When InHg₂AgTe₄ [No. 121] is calculated with self-consistent phonons (a learned potential corrected by r²SCAN+rVV10, on DFT's structure as the potential relaxed it when warm), the SCPH anharmonicity σ at room temperature excluding zero-point fluctuations (interatomic potential corrected to the r2SCAN level) is 0.35, the lowest cell-doubling ω_static (SCPH, 300 K, r2SCAN-corrected MLP) is 5 cm-1, the static ω(Γ) of the lowest optical branch at room temperature (SCPH, ML potential corrected to r2SCAN) is 17 cm-1, the static ω_min in the supercell (SCPH, r2SCAN-corrected ML potential, T = 300 K) is 5 cm-1, the SCPH vibrational entropy S_vib at room temperature (r2SCAN-corrected potential) is 405.6 J/(mol K) and the vibrational free energy at room temperature from SCPH with an r2SCAN-corrected potential is -79.4 meV/atom.